Computed values

Compound & Symmetry & System & Functional & Remark & Result \\
\hline
SrCaVF6 & P-31c & - & r2SCAN+U & - & root-mean-square displacement of Sr along one axis at 0 K 0.043 Å; root-mean-square displacement of Ca along one axis at 0 K 0.051 Å; root-mean-square displacement of V along one axis at 0 K 0.045 Å; root-mean-square displacement of F along one axis at 0 K 0.069 Å \\
Sc2Ni3Zn & #194 & - & DFT (r2SCAN) & - & elastic stiffness C11 238 GPa; elastic stiffness C12 73.3 GPa; elastic stiffness C13 93.9 GPa; elastic stiffness C33 240 GPa; elastic stiffness C44 36.5 GPa \\
bromargyrite (silver monobromide) & - & - & DFT (r2SCAN) & - & root-mean-square displacement of Ag along one axis at 0 K 0.055 Å; root-mean-square displacement of Br along one axis at 0 K 0.055 Å \\
Y3Ir2Si2 & #63 & - & DFT (r2SCAN) & - & average imaginary part of the interband relative permittivity (800–2500 nm) 25 \\
Sc4O4Se3 & #38 & - & HSE06 + SOC & - & intrinsic Seebeck coefficient at 900 K with DOS scattering -247 μV/K \\
C12H28Cl2CuN4O10 & #2 & - & r2SCAN+rVV10 shifted to the HSE06 gap & - & absorption threshold for vertical transitions at α = 1 μm⁻¹ 4.69 eV; calculated blueshift of the absorption onset from the bandgap 1.04 eV; absorption threshold for vertical transitions at α = 10 μm⁻¹ 5.25 eV; absorption coefficient at 589 nm from direct transitions 0.00 per μm; ideal PCE at 0.5 μm absorber thickness (direct transitions only) 0.0 % \\
polar orthorhombic ZrO2(100)/tetragonal Ba4Sb2O(001) junction & - & - & r2SCAN+rVV10 & - & work of interfacial separation 0.91 J/m^2; minimum interfacial distance 2.71 Å; dipole-induced potential shift at the interface 1.22 eV \\
Cu2AlBS4 & #82 & magnesium-for-aluminum substitution, at the chemical potential limit most favorable to the defect & r2SCAN with HSE06 band edges & - & formation energy (charge 0, Fermi level at VBM) 1.27 eV; formation energy (charge -1, Fermi level at VBM) 1.43 eV \\
BaPtZn3 & #107 & - & DFT-PBEsol & - & bulk modulus 64 GPa \\
tetragonal PtS(101) on cubic BP(110) & - & - & r2SCAN+rVV10 with HSE06 band edges & - & VBO (PtS − BP) 0.31 eV; CBO (PtS − BP) -0.08 eV \\
ZrTeSe2 & #11 & - & r2SCAN+rVV10 & - & reflectance (λ = 450 nm) 37 %; reflectance (λ = 550 nm) 39 %; reflectance (λ = 633 nm) 42 %; reflectance (λ = 650 nm) 43 % \\
Y3ScGa4O12 & #6 & in the Y3ScAl4O12 lattice & DFT (r2SCAN) & - & Debye temperature Θ_D from the average sound velocity 640.8 K \\
Ba4P2O & I4mm & - & r2SCAN+rVV10 & - & electron effective mass m* 0.31 m_0 \\
melt-quenched amorphous Si27As20Te53 & - & - & r2SCAN+rVV10 & a learned potential made the glass; its conductivities tend to be high & minimum thermal conductivity κ_min at 300 K from the Cahill model 0.26 W/(m·K); Cahill minimum lattice thermal conductivity κ_min at high temperature 0.26 W/(m·K); v_L 2.32 km/s; shear wave speed 1.28 km/s \\
AgMg5O6 & C2/m & - & r2SCAN + SOC & - & m_orb(Ag) for M ∥ [1 0 0.98] 0.031 Bohr magnetons; Ag orbital moment for magnetization along the b axis 0.031 Bohr magnetons \\
rutile titanium(IV) oxide & #136 & hydrogen–vacancy complex (H_i–V_Ti) & hybrid DFT (HSE06) & sensitive to the host's soft mode; the host may rearrange around v_Ti–H_i(0); the host may rearrange around v_Ti(0) & E_b (neutral defects, > 0 is attractive) 2.29 eV \\
ordered SrGa1.5Al0.5 & #69 & - & DFT (r2SCAN) & - & ΔH_f -0.5 eV atom⁻¹ \\
Y5NiBi2 & #62 & - & r2SCAN+rVV10 & - & net magnetization 0.1 μB per atom \\
Fe3Ni12Zn & #229 & - & DFT (r2SCAN) & - & elastic shear modulus 103 GPa; modulus of elasticity in tension 264 GPa \\
Hf2ZrLiN & #123 & - & hybrid DFT (HSE06) & - & calculated energy band gap 0.0 eV \\
ordered KMgAs0.5P0.5 & #99 & aluminum-for-magnesium substitution & r2SCAN+rVV10 with HSE06 band edges & - & (+/0) donor level above the valence band 2.24 eV; (+/0) donor level below the conduction band 0.03 eV \\
LiZn2GaS4 & #121 & - & optB88-vdW & - & electron effective mass m* 0.22 m_0 \\
C32H32ClN4O4Ru2 & #82 & - & r2SCAN+rVV10 & - & elastic stiffness C11 32.2 GPa; elastic stiffness C12 12.7 GPa; elastic stiffness C13 4.7 GPa; elastic stiffness C33 40.1 GPa; elastic stiffness C44 1.6 GPa; elastic stiffness C66 14.2 GPa \\
Cu2ZnTiS4 & #121 & calculated at 300 K & DFT (r2SCAN) & - & force from third-order IFCs as % of that from second-order IFCs at classical thermal displacements 23; percentage share of four-phonon interactions in the scattering of heat-conducting phonons 22; Wigner coherence term as a percentage of total κ_L 2 \\